DFT results

Ge2MoSi2Ti (space group Amm2) by r2SCAN → average volume per atom 14.5 Å³/atom